Fe14Sn9Sb [Amm2]
functional: r²SCAN
unit cell volume: 862.6 Å³
number of formula units Z: 2

Ca6Se3O2 [C2/m]
functional: PET-MAD-S 1.6 (machine-learned potential)
unit cell volume: 497.8 Å³
number of formula units Z: 2

TlMo2F7 [I4/mmm]
functional: r²SCAN
unit cell volume (20 atoms): 278.0 Å³

YCuSb2 [P4/nmm]
functional: r²SCAN
unit cell volume (8 atoms): 183.0 Å³
volume per atom: 22.87 Å³

BaAl4Te7 [Pmn2_1]
functional: r2SCAN+rVV10
unit cell volume: 800.2 Å³
number of formula units Z: 2

Ta2TiCN2 [Ama2]
functional: r²SCAN
unit cell volume (24 atoms): 271.1 Å³
volume per atom: 11.29 Å³

Mo3As [Pm-3n]
functional: PBEsol
unit cell volume: 118.3 Å³
number of formula units Z: 2
volume per atom: 14.79 Å³

Cu2Ag2TiTe4 [C2]
functional: PET-OMat-S (machine-learned potential)
unit cell volume (18 atoms): 484.4 Å³

Ta3Co4Rh [Cmmm]
functional: r2SCAN+rVV10
unit cell volume (16 atoms): 211.6 Å³

ilmenite-type NaNbO3 [R-3]
functional: PBEsol+D3(BJ)-ATM
unit cell volume (hexagonal axes, Z = 6): 373.4 Å³

SrLa2InN [P4/mmm]
functional: r2SCAN+SOC
unit cell volume (Z = 1): 138.6 Å³

TlBiTe2 [R-3m]
functional: r2SCAN+rVV10
unit cell volume (hexagonal axes): 418.1 Å³
number of formula units Z: 3

LaBiAl2O6 [R32]
functional: r²SCAN
unit cell volume (hexagonal axes): 324.7 Å³
number of atoms in the cell: 30
volume per atom: 10.82 Å³

C22H8S6 [P-1]
functional: rVV10
unit cell volume (Z = 2): 860.6 Å³
volume per atom: 11.95 Å³

tetragonal MoO2
functional: PBE+D3(BJ)-ATM
unit cell volume: 68.79 Å³
number of atoms in the cell: 6
volume per atom: 11.46 Å³

Mg4As2O [I4/mmm]
functional: r²SCAN
unit cell volume (14 atoms): 230.2 Å³